RbAuI3 (C2/m) by r²SCAN+rVV10 (remark: or more) -> largest principal value of the conduction-band effective mass tensor 50 mₑ, maximum electron or hole effective mass over all directions 50 mₑ
PbMnTeI2 (#156) by r²SCAN+rVV10 (remark: or more) -> largest principal value of the conduction-band effective mass tensor 50 mₑ
Rb2MnCl4 (#139) by r²SCAN+rVV10 (remark: or more) -> largest principal value of the conduction-band effective mass tensor 50 mₑ
MnBr3 (#2) by r²SCAN+rVV10 (remark: or more) -> largest principal value of the conduction-band effective mass tensor 50 mₑ